Simulation summary

Crystal & Symmetry & Case & Method & Remark & Result & expt. \\
\hline
tetragonal La$_{3}$N$_{11}$Si$_{6}$ & P4bm, #100 & - & r2SCAN & - & C11 316 GPa; C12 134 GPa; C13 75.8 GPa; C33 275 GPa; C44 91.6 GPa; C66 141 GPa & - \\
orthorhombic Au$_{2}$LaPd$_{2}$Zn & Cmmm, #65 & - & r2SCAN & - & average Bader charge of La 1.71 e; average Bader charge of Pd -0.41 e; average Bader charge of Au -0.65 e; average Bader charge of Zn 0.41 e & - \\
tetragonal CoF$_{4}$Mg & I4$_{1}$md, #109 & - & r2SCAN+U & - & one-dimensional rms displacement of Mg atoms at 0 K 0.050 Å; one-dimensional rms displacement of Co atoms at 0 K 0.041 Å; one-dimensional rms displacement of F atoms at 0 K 0.061 Å & - \\
trigonal ordered Ba$_{0.5}$Ca$_{0.5}$CO$_{3}$ & P321, #150 & calcium self-interstitial (Ca$_\text{i}$) & r2SCAN with HSE06 band edges & further charges may be stable & (2+/0) level relative to the valence band maximum 3.71 eV; (2+/0) level's depth below the conduction band minimum 2.38 eV & - \\
trigonal As$_{2}$CaZn$_{2}$ & P$\bar{3}$m1, #164 & - & r2SCAN+SOC & The undoped crystal's own electrons and holes change the coefficient by 10 μV/K or more up to 10¹⁸ per cm³ at 900 K, and the second set's often at heavier doping and lower temperature too. Those values hang on the gap, and on giving electrons and holes the same relaxation time. r2SCAN usually makes a gap too narrow. HSE06 gives these bands a gap of 1.18 eV & intrinsic carrier concentration at 600 K 1.2e+16 cm⁻³; intrinsic carrier concentration at 900 K 3.5e+17 cm⁻³ & - \\
orthorhombic Ge$_{2}$Nb$_{5}$Sb & Fmmm, #69 & arsenic substitutional on antimony (As$_\text{Sb}$), site fraction 1/4 & r2SCAN & - & energy of substitution -0.77 eV & - \\
Sr2FeO3 & Immm & - & r2SCAN & - & modulus of elasticity in shear 58 GPa; elastic modulus (E) 147 GPa & - \\
Li3Zn2SbO6 & C2/m & 121Sb Mössbauer spectrum & r2SCAN & - & Sb IS vs. InSb 7.71 mm/s; quadrupole coupling eQV_zz at the Sb site 0.75 mm/s; V$_{zz}$ at the Sb nucleus -1.71 ×10²¹ V/m²; EFG asymmetry parameter η at the Sb site 0.79 & - \\
B3 beryllium sulfide & - & - & r2SCAN, of the electrons alone, at long wavelengths & - & refractive index anisotropy (Δn) 0.000; refractive index 2.221 & - \\
orthorhombic Co$_{7}$Fe & Pmmm, #47 & - & PBEsol & - & ΔE$_{f}$ 0.03 eV/atom & - \\
orthorhombic AsCaMgSbSr & Cmc2$_{1}$, #36 & vacancy on the arsenic sublattice (V$_\text{As}$), in the growth limit that most favours this defect & r2SCAN+rVV10 with HSE06 band edges & - & energy of formation for net charge +3 with the electron chemical potential at the VBM 1.08 eV; energy of formation for net charge +2 with the electron chemical potential at the VBM 0.35 eV; energy of formation for net charge +1 with the electron chemical potential at the VBM 0.55 eV; energy of formation for net charge 0 with the electron chemical potential at the VBM 1.75 eV; energy of formation for net charge -1 with the electron chemical potential at the VBM 3.38 eV; energy of formation for net charge -2 with the electron chemical potential at the VBM 5.32 eV & - \\
tetragonal La$_{4}$N$_{5}$Y & I4, #79 & - & r2SCAN shifted to the HSE06 gap & - & theoretical absorption onset relative to the band gap 0.01 eV; lowest photon energy with direct absorption coefficient α$_{dir}$ ≥ 10 μm⁻¹ 2.15 eV; α$_{direct}$ at λ = 589 nm 7.9 per μm; maximum theoretical PV efficiency for a 0.5-micrometer-thick absorber (direct absorption only) 30.8 % & - \\
Ba2SrCaTe4 & P2/m & - & r2SCAN+rVV10 & - & one-dimensional rms displacement of Ba atoms at 298 K 0.110 Å; one-dimensional rms displacement of Sr atoms at 298 K 0.109 Å; one-dimensional rms displacement of Ca atoms at 298 K 0.119 Å; one-dimensional rms displacement of Te atoms at 298 K 0.109 Å & - \\
monoclinic ordered GeTe$_{0.75}$S$_{0.25}$ & P2/c, #13 & - & r2SCAN+rVV10 & - & ΔE$_{f}$ -0.05 eV/atom & - \\
TaNbW2Se8 & P3m1 & neutral W vacancy (site 1 of 2), 36-atom cell & rVV10 & - & DOS near E$_{F}$ (about ±0.4 eV) 0.652 states/eV per atom & - \\
hexagonal AlNiY & P$\bar{6}$2m, #189 & - & r2SCAN & - & reflection dip wavelength λ$_{dip}$ 740 nm; reflectance at the dip 48 % & - \\
rhombohedral ordered Mg$_{0.5}$Cd$_{0.5}$Te & R3m, #160 & - & r2SCAN+SOC & - & undoped electrical conductivity over relaxation time at 900 K 0.00016 ×10¹⁸ per Ω m s & - \\
triclinic S$_{5}$SbSe & P1, #1 & free carriers (electrons) & r2SCAN+SOC & - & thermopower at 600 K for a doping level of 1e+18 cm⁻³ -628 μV K⁻¹; thermopower at 600 K for a doping level of 1e+19 cm⁻³ -430 μV K⁻¹; thermopower at 600 K for a doping level of 1e+20 cm⁻³ -232 μV K⁻¹; thermopower at 600 K for a doping level of 1e+21 cm⁻³ -46 μV K⁻¹ & - \\
orthorhombic BFrO$_{2}$ & Pnma, #62 & - & r2SCAN+rVV10 & - & ρ 5.86 g/cm3; ΔE vs. competing phases 37 meV per atom & - \\
monoclinic Br$_{3}$Fr$_{2}$Tl & C2/m, #12 & - & r2SCAN+rVV10 & - & E_above_hull 61 meV per atom; ρ 5.52 g/cm3; heat of formation with spin-orbit effects included -1.557 eV/atom & - \\
rhombohedral tellurium & R$\bar{3}$m, #166 & - & r2SCAN+rVV10 & - & valence-band hole effective mass within the ab plane 0.44 mₑ; hole eff. mass (c direction) 0.42 mₑ & Te (P3121): hole mass = 0.109 m_e (single crystal, in the basal plane, low temperature, small systematic error from permittivity used, cyclotron resonance), hole mass = 0.26 m_e (along c) \\
monoclinic C$_{11}$H$_{13}$NO & P2$_{1}$, #4 & - & r2SCAN+rVV10 shifted to the HSE06 gap & - & lowest photon energy with direct absorption coefficient α$_{dir}$ ≥ 1 μm⁻¹ 4.78 eV; theoretical absorption onset relative to the band gap 0.08 eV; lowest photon energy with direct absorption coefficient α$_{dir}$ ≥ 10 μm⁻¹ 4.83 eV; α$_{direct}$ at λ = 589 nm 0.00 per μm; maximum theoretical PV efficiency for a 0.5-micrometer-thick absorber (direct absorption only) 0.0 % & - \\
monoclinic As$_{3}$BaFe$_{3}$ & P2$_{1}$/m, #11 & - & r2SCAN & - & N(E$_{F}$) 0.25 per eV per atom & - \\
Fm-3m SnTe(100) on P-3m1 CaMg2N2(0001) & - & - & r2SCAN+rVV10 with HSE06 band edges & - & VBM of SnTe relative to CaMg$_{2}$N$_{2}$ 1.23 eV; CBM of SnTe relative to CaMg$_{2}$N$_{2}$ -1.83 eV & - \\